Task: estimate the r2SCAN meta-GGA result for VPd6Hg in P4/mmm.
Answer: ρλ figure of merit along the worst transport axis 25.1 ×10⁻¹⁶ Ω m²

Q: What does r2SCAN+rVV10 give for Y3SbSe2 in P-3m1?
A: The ρλ figure of merit along the worst transport axis is 24.7 ×10⁻¹⁶ Ω m².

Task: estimate the r2SCAN meta-GGA result for Sc6AsTe3S2 in C2/m.
Answer: ρλ figure of merit along the worst transport axis 68.9 ×10⁻¹⁶ Ω m²

Q: What does r2SCAN meta-GGA give for PdPt5P in P4/mmm?
A: The ρλ figure of merit along the worst transport axis is 13.1 ×10⁻¹⁶ Ω m².

Q: What does r2SCAN meta-GGA give for Ti2Bi3Sb in Fmm2?
A: The ρλ figure of merit along the worst transport axis is 49.2 ×10⁻¹⁶ Ω m².

Q: What does r2SCAN meta-GGA give for SrNi2Si2N in I4/mmm?
A: The ρλ figure of merit along the worst transport axis is 31.3 ×10⁻¹⁶ Ω m².

Q: What does r2SCAN meta-GGA give for Mg5Pd2In5 in C2/m?
A: The ρλ figure of merit along the worst transport axis is 20.9 ×10⁻¹⁶ Ω m².

Task: estimate the r2SCAN meta-GGA result for CrFe2Ni in I-4m2.
Answer: ρλ figure of merit along the worst transport axis 12.3 ×10⁻¹⁶ Ω m² and degree of spin polarization of the current 22 %